Compound; Symmetry; Functional; Result
TiSn3O8; C222; rigid-ion Morse (force field); "volume of the conventional unit cell 306.3 Å³; number of formula units Z 2"
SnCdN2; P-4m2; PET-OMat-S (machine-learned potential); volume of the conventional unit cell (Z = 1) 64.25 Å³
orthorhombic FeLaO3; -; r2SCANh; "volume of the conventional unit cell 241.6 Å³; number of formula units Z 4"
Ga4AuAg3Te8; Pc; r2SCAN+rVV10; "volume of the conventional unit cell 959.4 Å³; number of atoms in the cell 32"